When strontium calcium magnesium nitride (SrCa2Mg6N6) in #162 is calculated with PBEsol, the harmonic average of the effective mass of holes over crystal directions is 0.475 mₑ, the shear modulus (VRH average) is 76.17 GPa, the Hill Young's modulus EH is 184.0 GPa, the largest normal-mode wavenumber at the simulation cell's Brillouin-zone center is 536.4 cm^-1, the mixing energy relative to SrMg2N2 and CaMg2N2 in the P-3m1 structure is 8.605 meV per atom and the Poisson's ratio (Hill) is 0.208.

We ran r2SCAN on calcium indium phosphide (CaInP) in #156 and found that its harmonic average of the effective mass of holes over crystal directions is 0.284 mₑ.

We ran r2SCAN on BaGa2B2O7 in #155 (remark: doubtful) and found that its harmonic average of the effective mass of holes over crystal directions is 8.695 mₑ.

When RbCaSbI6 in #149 is calculated with PBEsol (remark: doubtful), the harmonic average of the effective mass of holes over crystal directions is 5.069 mₑ.

We ran rev-vdW-DF2 on ordered Hf0.8Zr0.2S1.2Se0.8 in #156 (at 1 gigapascals) and found that its harmonic average of the effective mass of holes over crystal directions is 0.304 mₑ.

When rubidium thallium mercury sulfide (RbTlHgS2) in #13 is calculated with HSE06, the harmonic average of the effective mass of holes over crystal directions is 1.137 mₑ and the largest normal-mode wavenumber at the simulation cell's Brillouin-zone center is 366.2 cm^-1.

When strontium lanthanum indium oxide (SrLaInO4) in #107 is calculated with TPSS, the harmonic average of the effective mass of holes over crystal directions is 0.754 mₑ.

We ran TASK on CsRbAgP in P21/m and found that its harmonic average of the effective mass of holes over crystal directions is 1.975 mₑ.

We ran PBEsol on Zn7S3Te4 in #44 and found that its harmonic average of the effective mass of holes over crystal directions is 0.315 mₑ.

When rubidium cadmium fluoride (Rb2CdF4) in #139 is calculated with LDA, the harmonic average of the effective mass of holes over crystal directions is 0.937 mₑ, the shear modulus (VRH average) is 18.59 GPa, the Hill Young's modulus EH is 50.06 GPa, the elastic modulus C11 is 106.8 GPa and the elastic modulus C12 is 19.78 GPa.

When ScGaAl8N10 in C2/m is calculated with PBEsol, the harmonic average of the effective mass of holes over crystal directions is 0.576 mₑ and the mixing energy relative to GaAl4N5 and ScAl4N5 in the Immm structure is -6.536 meV per atom.

When Ga2Ge2O7 in #227 is calculated with LDA, the harmonic average of the effective mass of holes over crystal directions is 1.485 mₑ.

When rubidium cesium mercury telluride (RbCsHgTe) in #216 is calculated with PBEsol, the harmonic average of the effective mass of holes over crystal directions is 0.856 mₑ, the shear modulus (VRH average) is 7.46 GPa, the Hill Young's modulus EH is 19.10 GPa, the elastic modulus C11 is 20.20 GPa and the elastic modulus C12 is 11.65 GPa.

We ran PBEsol on K2TaNbO6 in Cm (+1% uniaxial strain along [001]) (remark: doubtful) and found that its harmonic average of the effective mass of holes over crystal directions is 1.562 mₑ.

We ran LDA on BiOF in #156 and found that its harmonic average of the effective mass of holes over crystal directions is 1.557 mₑ.

When BAl3P3As in #156 is calculated with r2SCAN, the harmonic average of the effective mass of holes over crystal directions is 0.352 mₑ, the shear modulus (VRH average) is 52.31 GPa, the Hill Young's modulus EH is 132.2 GPa, the elastic modulus C11 is 157.9 GPa and the elastic modulus C12 is 58.12 GPa.

When V2Si2O7 in #227 is calculated with PBEsol (remark: doubtful), the harmonic average of the effective mass of holes over crystal directions is 3.376 mₑ.

We ran OFR2 on AuAsSe4 in #15 (remark: doubtful) and found that its harmonic average of the effective mass of holes over crystal directions is 1.035 mₑ.

When ordered PbMgS1.5Se0.5 in #166 is calculated with LDA (remark: doubtful: the cell isn't fully relaxed), the harmonic average of the effective mass of holes over crystal directions is 0.297 mₑ.

We ran r²SCAN+D3(BJ) on NO in #14 (remark: doubtful: it relaxed to a cell whose proportions differ from the given one's by over 8%) and found that its harmonic average of the effective mass of holes over crystal directions is 4.470 mₑ.

When ordered Cs0.5Rb0.5LiTe in #99 is calculated with PBEsol, the harmonic average of the effective mass of holes over crystal directions is 0.701 mₑ, the shear modulus (VRH average) is 10.09 GPa, the Hill Young's modulus EH is 25.50 GPa, the elastic modulus C11 is 35.71 GPa and the elastic modulus C12 is 8.52 GPa.

When CSe2 in P42/mnm is calculated with r2SCAN (remark: doubtful), the harmonic average of the effective mass of holes over crystal directions is 1.001 mₑ.

When Cu2HgSiSTe3 in #8 is calculated with r2SCAN (remark: doubtful: the gap is so narrow that the bands may be inverted), the harmonic average of the effective mass of holes over crystal directions is 0.205 mₑ.

We ran LMBJ on Hg2ZnSe2Te in #119 and found that its harmonic average of the effective mass of holes over crystal directions is 0.160 mₑ.

We ran r2SCAN on MgGa2SeSTe2 in #1 and found that its harmonic average of the effective mass of holes over crystal directions is 0.371 mₑ, its largest normal-mode wavenumber at the simulation cell's Brillouin-zone center is 324.4 cm^-1 and its mixing energy relative to MgGa2S2Te2 and MgGa2Se2Te2 in the C2 structure is 0.711 meV per atom.

When cesium lanthanum cadmium chloride (CsLaCdCl6) in #149 is calculated with r2SCAN (remark: doubtful), the harmonic average of the effective mass of holes over crystal directions is 6.191 mₑ.